1. cubic perovskite BaMoO3 in Pm-3m, -0.5% uniaxial strain along [001]: PBEsol+DMFT electronic heat capacity coefficient γ 8.280 mJ/(mol K²)
2. cubic BiVO₃ in Pm3̄m, cubic, in the unit cell of AlBiO₃: PBEsol+DMFT electronic heat capacity coefficient γ 21.050 mJ/(mol K²)
3. monoclinic Ni₅CoRh₄ in C2/m, monoclinic, (100) slab, thickness t = 6.4 Å: PBEsol+DMFT electronic heat capacity coefficient γ 152.4 mJ/(mol K²)
4. monoclinic NiRu₂ in C2/c, monoclinic: PBEsol+DMFT electronic heat capacity coefficient γ 10.380 mJ/(mol K²)
5. trigonal Ti₂C (dititanium carbide) in P3̄m1, trigonal: PBEsol+DMFT electronic heat capacity coefficient γ 4.917 mJ/(mol K²)
6. tetragonal AlNiGe in P4/nmm, tetragonal: PBEsol+DMFT electronic heat capacity coefficient γ 2.388 mJ/(mol K²)
7. tetragonal Ga₂Pd₃ in I4/mmm, tetragonal: PBEsol+DMFT electronic heat capacity coefficient γ 3.540 mJ/(mol K²)
8. rhombohedral TlTiBr₆ in R3̄, rhombohedral, in the unit cell of TiInBr₆: PBEsol+DMFT electronic heat capacity coefficient γ 7.960 mJ/(mol K²)
9. orthorhombic Nb₂ZrSi₆ in C222, orthorhombic: PBEsol+DMFT electronic heat capacity coefficient γ 4.950 mJ/(mol K²)
10. V2P in Pnma: PBEsol+DMFT electronic heat capacity coefficient γ 6.342 mJ/(mol K²)
11. tetragonal CoMn₄Ti₅ in P4/mmm, tetragonal: PBEsol+DMFT electronic heat capacity coefficient γ 34.39 mJ/(mol K²)
12. cubic Ni₄CdSc in F4̄3m, cubic, under uniaxial strain of -2% in the [001] direction: PBEsol+DMFT electronic heat capacity coefficient γ 13.638 mJ/(mol K²)